Calculated properties

Within DFT (r2SCAN), La2O2Te (I4/mmm) is found to have an ε<sub>static</sub> (point-charge screening) of 21.2.